Calculated properties

According to PET-OMAD-S (machine-learned potential), Ca2PdPtH8 in C2/m (remark: doubtful: it relaxed to a cell whose proportions differ from the given one's by over 8%) has a unit cell volume of 248.9 Å³ and a number of atoms in the cell of 24.
At the r²SCAN+rVV10 level, hexagonal La2Sr3I6Br6 in P6/m shows a unit cell volume of 1033 Å³ and a number of formula units Z of 1.
At the OFR2 level, orthorhombic Cr2CaB6 in Immm shows a unit cell volume (18 atoms) of 164.5 Å³ and a volume per atom of 9.138 Å³.
At the DFT-PBE level, tetragonal Ga2MgY2 in P4/mbm shows a unit cell volume (10 atoms) of 235.0 Å³.
At the HISS level, MnGa2 in P6/mmm shows a unit cell volume of 51.57 Å³, a number of atoms in the cell of 3 and a volume per atom of 17.19 Å³.
At the MACE-MPA-0 (machine-learned potential) level, hexagonal AlCdHf4C2 in P-6m2 shows a unit cell volume (Z = 1) of 137.1 Å³.
At the DFT-r2SCAN level, antiperovskite InTi3C shows a unit cell volume of 75.78 Å³ and a number of atoms in the cell of 5.
According to DFT-r2SCAN, monoclinic Mo2HfO5 in P2_1/c has a unit cell volume (Z = 8) of 734.7 Å³.